| compound | space group | case | method | remark | surface energy [J/m2] |
|---|---|---|---|---|---|
| (100)-oriented LiMg2SbP surface | P21 | - | r2SCAN+rVV10 | may be polar | 0.7 |
| (10-11)-oriented Zr2V3Ni surface | P63/mmc | - | DFT-r2SCAN | - | 2.3 |
| Ga(NO2)(NO3)4 | I-4 | (112) surface | r2SCAN+rVV10 | perhaps lowered by a distortion | 0.2 |